Pt3FeV2 (Cmmm) by r2SCAN meta-GGA => orbital-resolved DOS at EF for V 3d (eV⁻¹ per V atom) 1.00, orbital-resolved DOS at EF for Fe 3d (eV⁻¹ per Fe atom) 0.35, orbital-resolved DOS at EF for Pt 5d (eV⁻¹ per Pt atom) 0.24
Ga4Pd3Y2 (Cmce) by r2SCAN meta-GGA => orbital-resolved DOS at EF for Y 4d (eV⁻¹ per Y atom) 0.79, orbital-resolved DOS at EF for Pd 4d (eV⁻¹ per Pd atom) 0.22, orbital-resolved DOS at EF for Ga 4s (eV⁻¹ per Ga atom) 0.042, orbital-resolved DOS at EF for Ga 4p (eV⁻¹ per Ga atom) 0.41
Ir6CrV3 (P2_1/m) by r2SCAN meta-GGA => orbital-resolved DOS at EF for V 3d (eV⁻¹ per V atom) 0.85, orbital-resolved DOS at EF for Cr 3d (eV⁻¹ per Cr atom) 0.59, orbital-resolved DOS at EF for Ir 5d (eV⁻¹ per Ir atom) 0.41
Zn4HfMg3 (I4/mmm) by r2SCAN meta-GGA => orbital-resolved DOS at EF for Hf 5d (eV⁻¹ per Hf atom) 1.15, orbital-resolved DOS at EF for Zn 3d (eV⁻¹ per Zn atom) 0.010
AuCu2GeSe4 (I-42m) by r2SCAN meta-GGA => orbital-resolved DOS at EF for Cu 3d (eV⁻¹ per Cu atom) 0.64, orbital-resolved DOS at EF for Au 5d (eV⁻¹ per Au atom) 0.57, orbital-resolved DOS at EF for Ge 4s (eV⁻¹ per Ge atom) 0.013, orbital-resolved DOS at EF for Ge 4p (eV⁻¹ per Ge atom) 0.062, orbital-resolved DOS at EF for Se 4p (eV⁻¹ per Se atom) 0.71
Ti2CaS4 (P-1) by r2SCAN meta-GGA => orbital-resolved DOS at EF for Ca 3d (eV⁻¹ per Ca atom) 0.029, orbital-resolved DOS at EF for Ti 3d (eV⁻¹ per Ti atom) 0.58, orbital-resolved DOS at EF for S 3p (eV⁻¹ per S atom) 0.045
HfZr5Ga3 (P63/mcm) by r2SCAN meta-GGA => orbital-resolved DOS at EF for Hf 5d (eV⁻¹ per Hf atom) 1.39, orbital-resolved DOS at EF for Zr 4d (eV⁻¹ per Zr atom) 1.13, orbital-resolved DOS at EF for Ga 4s (eV⁻¹ per Ga atom) 0.026, orbital-resolved DOS at EF for Ga 4p (eV⁻¹ per Ga atom) 0.21
Ga2InSr2 (P4/mbm) by r2SCAN meta-GGA => orbital-resolved DOS at EF for Sr 4d (eV⁻¹ per Sr atom) 0.72, orbital-resolved DOS at EF for In 5s (eV⁻¹ per In atom) 0.034, orbital-resolved DOS at EF for In 5p (eV⁻¹ per In atom) 0.54, orbital-resolved DOS at EF for Ga 4s (eV⁻¹ per Ga atom) 0.051, orbital-resolved DOS at EF for Ga 4p (eV⁻¹ per Ga atom) 0.75
Ni7Si2P5 (Pbcn) by r2SCAN meta-GGA => orbital-resolved DOS at EF for Ni 3d (eV⁻¹ per Ni atom) 0.32, orbital-resolved DOS at EF for Si 3p (eV⁻¹ per Si atom) 0.25, orbital-resolved DOS at EF for P 3p (eV⁻¹ per P atom) 0.26
HfTiZn (P4/mmm) by r2SCAN meta-GGA => orbital-resolved DOS at EF for Hf 5d (eV⁻¹ per Hf atom) 0.70, orbital-resolved DOS at EF for Ti 3d (eV⁻¹ per Ti atom) 1.20, orbital-resolved DOS at EF for Zn 3d (eV⁻¹ per Zn atom) 0.017
In4PdNi (I4/mcm) by r2SCAN meta-GGA => orbital-resolved DOS at EF for Ni 3d (eV⁻¹ per Ni atom) 0.53, orbital-resolved DOS at EF for Pd 4d (eV⁻¹ per Pd atom) 0.23, orbital-resolved DOS at EF for In 5s (eV⁻¹ per In atom) 0.10, orbital-resolved DOS at EF for In 5p (eV⁻¹ per In atom) 0.32
In4Ir2Zr5 (Pbam) by r2SCAN meta-GGA => orbital-resolved DOS at EF for Zr 4d (eV⁻¹ per Zr atom) 0.31, orbital-resolved DOS at EF for Ir 5d (eV⁻¹ per Ir atom) 0.22, orbital-resolved DOS at EF for In 5s (eV⁻¹ per In atom) 0.016, orbital-resolved DOS at EF for In 5p (eV⁻¹ per In atom) 0.11
Cs4NaHg3F12 (Im-3m) by r2SCAN meta-GGA => orbital-resolved DOS at EF for Hg 5d (eV⁻¹ per Hg atom) 0.61, orbital-resolved DOS at EF for F 2p (eV⁻¹ per F atom) 0.29
AlMgCa (Amm2) by r2SCAN meta-GGA => orbital-resolved DOS at EF for Ca 3d (eV⁻¹ per Ca atom) 0.55, orbital-resolved DOS at EF for Al 3p (eV⁻¹ per Al atom) 0.47
CuPd3Nb2 (P4/mmm) by r2SCAN meta-GGA => orbital-resolved DOS at EF for Nb 4d (eV⁻¹ per Nb atom) 1.23, orbital-resolved DOS at EF for Pd 4d (eV⁻¹ per Pd atom) 0.36, orbital-resolved DOS at EF for Cu 3d (eV⁻¹ per Cu atom) 0.21
Ga2Ir2ScLa (P-3m1) by r2SCAN meta-GGA => orbital-resolved DOS at EF for La 5d (eV⁻¹ per La atom) 0.60, orbital-resolved DOS at EF for La 4f (eV⁻¹ per La atom) 0.11, orbital-resolved DOS at EF for Sc 3d (eV⁻¹ per Sc atom) 0.76, orbital-resolved DOS at EF for Ir 5d (eV⁻¹ per Ir atom) 0.49, orbital-resolved DOS at EF for Ga 4s (eV⁻¹ per Ga atom) 0.043, orbital-resolved DOS at EF for Ga 4p (eV⁻¹ per Ga atom) 0.78
AgRuBaP (P4/nmm) by r2SCAN meta-GGA => orbital-resolved DOS at EF for Ba 5d (eV⁻¹ per Ba atom) 0.59, orbital-resolved DOS at EF for Ru 4d (eV⁻¹ per Ru atom) 0.43, orbital-resolved DOS at EF for Ag 4d (eV⁻¹ per Ag atom) 0.025, orbital-resolved DOS at EF for P 3p (eV⁻¹ per P atom) 0.18
Y5Pd4Ga (P4/mmm) by r2SCAN meta-GGA => orbital-resolved DOS at EF for Y 4d (eV⁻¹ per Y atom) 0.65, orbital-resolved DOS at EF for Pd 4d (eV⁻¹ per Pd atom) 0.17, orbital-resolved DOS at EF for Ga 4s (eV⁻¹ per Ga atom) 0.024, orbital-resolved DOS at EF for Ga 4p (eV⁻¹ per Ga atom) 0.28
Al2InSc5 (I4/mcm) by r2SCAN meta-GGA => orbital-resolved DOS at EF for Sc 3d (eV⁻¹ per Sc atom) 0.87, orbital-resolved DOS at EF for In 5s (eV⁻¹ per In atom) 0.008, orbital-resolved DOS at EF for In 5p (eV⁻¹ per In atom) 0.21, orbital-resolved DOS at EF for Al 3p (eV⁻¹ per Al atom) 0.33
Ga3Ag2 (Fdd2) by r2SCAN meta-GGA => orbital-resolved DOS at EF for Ag 4d (eV⁻¹ per Ag atom) 0.062, orbital-resolved DOS at EF for Ga 4s (eV⁻¹ per Ga atom) 0.096, orbital-resolved DOS at EF for Ga 4p (eV⁻¹ per Ga atom) 0.31
Al7Mn5Y (Cm) by r2SCAN meta-GGA => orbital-resolved DOS at EF for Y 4d (eV⁻¹ per Y atom) 0.56, orbital-resolved DOS at EF for Mn 3d (eV⁻¹ per Mn atom) 0.82, orbital-resolved DOS at EF for Al 3p (eV⁻¹ per Al atom) 0.24
GaCr3N (P-4m2) by r2SCAN meta-GGA => orbital-resolved DOS at EF for Cr 3d (eV⁻¹ per Cr atom) 0.62, orbital-resolved DOS at EF for Ga 4s (eV⁻¹ per Ga atom) 0.044, orbital-resolved DOS at EF for Ga 4p (eV⁻¹ per Ga atom) 0.26, orbital-resolved DOS at EF for N 2p (eV⁻¹ per N atom) 0.072
ScRh6SiAs3 (P-6m2) by r2SCAN meta-GGA => orbital-resolved DOS at EF for Sc 3d (eV⁻¹ per Sc atom) 0.49, orbital-resolved DOS at EF for Rh 4d (eV⁻¹ per Rh atom) 0.62, orbital-resolved DOS at EF for Si 3p (eV⁻¹ per Si atom) 0.18, orbital-resolved DOS at EF for As 4s (eV⁻¹ per As atom) 0.036, orbital-resolved DOS at EF for As 4p (eV⁻¹ per As atom) 0.26
Am3SbO3 (C2/m) by r2SCAN meta-GGA => orbital-resolved DOS at EF for Am 6d (eV⁻¹ per Am atom) 0.10, orbital-resolved DOS at EF for Am 5f (eV⁻¹ per Am atom) 1.10, orbital-resolved DOS at EF for Sb 5s (eV⁻¹ per Sb atom) 0.035, orbital-resolved DOS at EF for Sb 5p (eV⁻¹ per Sb atom) 0.47, orbital-resolved DOS at EF for O 2p (eV⁻¹ per O atom) 0.11